{"compound": "chalcopyrite BeGeP2", "system": "Be vacancy", "method": "r2SCAN with HSE06 band edges", "remark": "further charges may be stable", "unpaired electrons (charge +2)": 0.00, "unpaired electrons (charge +1)": 1, "unpaired electrons (charge -1)": 1, "unpaired electrons (charge -2)": 0.00}